Task: estimate the r²SCAN+U result for trigonal MgMnTeO6 [P-31c].
Answer: cell volume V 193.9 Å³, number of atoms in the cell 18 and volume per atom 10.77 Å³